First-principles data

ordered Cs0.2Rb0.6Na0.2H (R3m, #160) was studied in r2SCAN+rVV10, where its theoretical density equals 2.84 g/cm^3, its formation energy with respect to competing phases equals 45 meV atom⁻¹ and its E_coh equals 1.85 eV atom⁻¹.
Within DD-r2SCANH, lithium metaphosphate (Pbcn, #60) is found to have a computed bandgap of 10.56 eV.
Within r2SCAN, for the best-conducting or the mean polarisation, Ca2CoGa4Ge2 (I4/mmm, #139) (remark: above a zero of ε1 at 0.64 eV that is too damped to count) is found to have a first plasmon energy E_p (best-conducting or mean polarisation) of 14.53 eV.
InAlN2 (P3m1) was studied in DFT-PBE, where its volume equals 13.4 Å3/atom.
Li5CuAs2 (Pmmn, #59) was studied in r2SCAN+rVV10, where its volume equals 15.2 Å3/atom.
A sheet of BiSbSeTe2 (C2/m) (2 layers) was studied in PBE+D3(BJ), where its cleaving energy equals 0.44 J/m^2.
Within DFT-HSE06, KAgPdCl6 (R3) is found to have a computed bandgap of 1.20 eV.
Within DFT-r2SCAN, half-Heusler HfPtGe (F-43m) is found to have a theoretical density of 12.82 g/cm^3, a formation energy with respect to competing phases of -243 meV atom⁻¹ and an E_coh of 6.38 eV atom⁻¹.